| compound | symmetry | functional | result |
|---|---|---|---|
| Ag$_{2}$IrF$_{6}$ | C2/m | r²SCAN | hole mass (at 4° from [101]) 1.9 m_e; hole mass (along b) 2.4 m_e; hole mass (at 6° from [10−1]) 8.0 m_e |
| CaLa$_{2}$GeO$_{6}$ | R-3 | r²SCAN | hole mass (in the ab plane) 1.5 m_e; hole mass (along c) 1.6 m_e |
| K$_{4}$Y$_{3}$NpSe$_{8}$ | R-3m | r2SCAN+rVV10 | hole mass (in the ab plane) 2.4 m_e; hole mass (along c) 47 m_e |
| Na$_{3}$LiCe$_{3}$S$_{8}$ | R-3m | r²SCAN | hole mass (in the ab plane) 1.8 m_e; hole mass (along c) 2.2 m_e |
| C16H48Si8 | P-1 | r2SCAN+rVV10 | hole mass (at 19° from the normal to the ab plane) 6.8 m_e; hole mass (at 10° from a) 13 m_e; hole mass (at 25° from [1−1−1]) 46 m_e |
| Mg$_{2}$CdO$_{2}$(SO$_{4}$) | P-1 | r²SCAN | hole mass (at 9° from [110]) 4.7 m_e; hole mass (at 22° from [01−1]) 14 m_e; hole mass (at 19° from [1−1−1]) 47 m_e |
| PX-phase PbTiO$_{3}$ | - | r²SCAN | hole mass (in the ab plane) 0.98 m_e; hole mass (along c) 2.3 m_e |
| C$_{16}$H$_{16}$CdO$_{10}$S | C2 | r2SCAN+rVV10 | hole mass (along b) 4.0 m_e |
| HfSeS | C2/m | r2SCAN+rVV10 | hole mass (along b) 0.16 m_e; hole mass (at 4° from the normal to the ab plane) 0.47 m_e; hole mass (at 4° from a) 2.8 m_e |
| NaZrVO$_{5}$ | C2/c | r²SCAN | hole mass (along c) 0.33 m_e; hole mass (along b) 20 m_e; hole mass (normal to the bc plane) 29 m_e |
| Ca(BC$_{4}$N$_{4}$)$_{2}$·3H$_{2}$O | P-1 | r2SCAN+rVV10 | hole mass (at 3° from [01−1]) 21 m_e |
| Gd2TiO5 | Pnma | r²SCAN | hole mass (along a) 2.5 m_e; hole mass (along b) 7.5 m_e; hole mass (along c) 8.7 m_e |